DFT results

Q: What does r2SCAN+rVV10 give for cubic ZnTe(110)/tetragonal InGaSb₂(100) [zincblende (110)], lattice match 2 (remark: not checked against measurements)?
A: The hole barrier from the film into the substrate is -0.74 eV and the electron barrier from the substrate into the film is 0.99 eV.

Q: What does r2SCAN+rVV10 with HSE06 band edges give for orthorhombic perovskite BaTiO₃(010)/orthorhombic perovskite LaCrO₃(100)?
A: The hole barrier from the film into the substrate is -0.85 eV and the electron barrier from the substrate into the film is -1.74 eV.

Task: estimate the r2SCAN+rVV10 with HSE06 band edges result for orthorhombic LaRhO₃(110)/hexagonal WSe₂(0001).
Answer: hole barrier from the film into the substrate 0.13 eV and electron barrier from the substrate into the film 0.86 eV

Task: estimate the r2SCAN+rVV10 with HSE06 band edges result for trirutile MgSb₂O₆(001)/cubic ThO₂(111).
Answer: hole barrier from the film into the substrate -0.41 eV and electron barrier from the substrate into the film -3.17 eV